GaRe2Ta2 (R-3m) | r²SCAN | compression modulus 246 GPa
AsNbRu (F-43m) | PBEsol | E_f -0.48 eV/atom